{"compound": "tetragonal BaMnCuAs₂", "space_group": "I4̄m2, No. 119", "method": "DFT (PBEsol)", "current-weighted electron mean free path at room temperature [nm]": 7.0, "current polarization (j_maj − j_min)/(j_maj + j_min) [%]": 23}
{"compound": "tetragonal ThFe₄Al₈", "space_group": "I4/mmm, No. 139", "method": "DFT (PBEsol)", "current-weighted electron mean free path at room temperature [nm]": 6.5, "absolute spin polarisation of the current [%]": 0.0}
{"compound": "cubic FeIr₃", "space_group": "Pm3̄m, No. 221", "method": "DFT (PBEsol)", "current-weighted electron mean free path at room temperature [nm]": 3.8, "absolute spin polarisation of the current [%]": 0.0}
{"compound": "tetragonal GdMnSi", "space_group": "P4/nmm, No. 129", "method": "DFT (PBEsol)", "current-weighted electron mean free path at room temperature [nm]": 2.4, "current polarization (j_maj − j_min)/(j_maj + j_min) [%]": -4}